At the DFT-r2SCAN level, Rh2 Si2 Th1 [No. 139] shows a pressure coefficient dω/dp of the highest optical phonon of 5.9 cm-1/GPa, a Grüneisen constant of the highest-frequency vibration of 2.61, a minimum mode Grüneisen parameter for frequencies at or above 50 cm-1 of 1.64 and a bulk modulus of elasticity of 176 GPa.
At the DFT-r2SCAN level, YbHg3 [P63/mmc] shows a pressure coefficient dω/dp of the highest optical phonon of 4.7 cm-1/GPa, a Grüneisen constant of the highest-frequency vibration of 2.30, a minimum mode Grüneisen parameter for frequencies at or above 50 cm-1 of 2.2 and a bulk modulus of elasticity of 51 GPa.